{"formula": "ZrScP", "sg": "Pnma, No. 62", "xc": "r2SCAN", "states at the Fermi level [per eV per atom]": 0.63}
{"formula": "SiBiP", "sg": "Cc, No. 9", "xc": "r2SCAN+rVV10", "wavelength (dip in reflectance) [nm]": 660, "reflectance (dip in reflectance) [%]": 29}
{"formula": "BiPbAgCl6", "sg": "P-31c, No. 163", "xc": "r2SCAN+rVV10", "energy above hull [meV/atom]": 32, "cohesive energy [eV/atom]": 3.01, "density [g/cm³]": 4.75, "formation energy with spin-orbit coupling [eV/atom]": -1.068}
{"formula": "Sn5GeTe7", "sg": "C2/m", "xc": "r2SCAN+rVV10", "volume [Å³/atom]": 32}
{"formula": "TiNb2Ru4Al", "sg": "R-3m", "case": "R-3m order with 50% unlike pairs", "xc": "r2SCAN", "volume [Å³/atom]": 15}
{"formula": "Ba13Sn8Si6As22", "sg": "I-42m", "case": "Mn on Sn's site", "xc": "r2SCAN+rVV10 with HSE06 band edges", "unpaired electrons (charge 0)": 5}
{"formula": "CaNi3P4O14", "sg": "P21/c, No. 14", "xc": "r2SCAN+U", "field gradient Vzz (Ca) [×10²¹ V/m²]": -2.35, "field gradient's asymmetry (Ca)": 0.66, "quadrupole coupling size (Ca) [MHz]": 2.32, "highest NQR line (Ca) [MHz]": 0.474}
{"formula": "PtNi2Co", "sg": "Pmm2, No. 25", "xc": "r2SCAN", "mean Bader basin volume (Co) [Å³]": 10.2, "mean Bader basin volume (Ni) [Å³]": 10.6, "mean Bader basin volume (Pt) [Å³]": 16.4}
{"formula": "In8Ca19N7", "sg": "Fm-3m, No. 225", "xc": "r2SCAN", "bulk modulus [GPa]": 51}
{"formula": "SrCaHf2O6", "sg": "Pmc21", "xc": "r2SCAN", "shear modulus [GPa]": 97.9, "Young's modulus [GPa]": 246, "Poisson ratio": 0.25, "density [g/cm³]": 7.31, "hydrostatic bulk modulus [GPa]": 167, "universal anisotropy index": 0.05}
{"formula": "TmAuSn", "sg": "F-43m", "case": "holes", "xc": "HSE06", "Seebeck coefficient at 600 K (doping 1e+18 per cm³) [μV/K]": 16, "Seebeck coefficient at 600 K (doping 1e+19 per cm³) [μV/K]": 101, "Seebeck coefficient at 600 K (doping 1e+20 per cm³) [μV/K]": 178, "Seebeck coefficient at 600 K (doping 1e+21 per cm³) [μV/K]": 54}
{"formula": "scandium monosulfide", "sg": "P63/mmc, No. 194", "xc": "r2SCAN+rVV10", "contrast of the reflectance between polarisations at 633 nm [points]": 4}
{"formula": "Ga4PtIr3", "sg": "P4/mmm, No. 123", "xc": "r2SCAN", "interband ε2 (3 eV)": 12, "interband ε2 (5 eV)": 7.5}
{"formula": "Hg0.5625Mg0.4375S0.5Te0.5/Hg0.4375Cd0.5625S0.375Se0.625 interface on a (001) CdSe substrate", "xc": "HSE06+SOC", "electron barrier from the first layer into the second [eV]": -0.525, "hole barrier from the first layer into the second [eV]": 0.190, "calculated first layer's gap [eV]": 1.107, "calculated second layer's gap [eV]": 0.772}
{"formula": "a-Al-Si-O-N (cation ratio Al:Si = 54:46, N/(N+O) = 0.49)", "xc": "r2SCAN+rVV10", "remark": "a learned potential made the glass", "harmonic heat capacity (100 K) [J/(g K)]": 0.207, "harmonic heat capacity (150 K) [J/(g K)]": 0.369, "harmonic heat capacity (200 K) [J/(g K)]": 0.515, "harmonic heat capacity (250 K) [J/(g K)]": 0.639, "harmonic heat capacity (300 K) [J/(g K)]": 0.741, "harmonic heat capacity (400 K) [J/(g K)]": 0.889}
{"formula": "InxGa1−xAs (x = 0.125)/Al0.0625Ga0.9375As0.8125P0.1875 interface on a (001) GaAs substrate", "xc": "HSE06+SOC", "electron barrier from the first layer into the second [eV]": 0.284, "hole barrier from the first layer into the second [eV]": 0.151, "calculated first layer's gap [eV]": 1.09, "calculated second layer's gap [eV]": 1.52}